Computed values

We ran r2SCAN meta-GGA on ordered InSn0.5Si0.5P2 in Fmm2 (remark: without LO-TO splitting) and found that its top zone-centre optical mode is 483 cm^-1.

When FeNiRh4Al2 in P4/mmm is calculated with r2SCAN meta-GGA, the NN Fe–Rh separation is 2.57 angstrom, the NN Ni–Rh separation is 2.57 angstrom and the NN Rh–Al separation is 2.57 angstrom.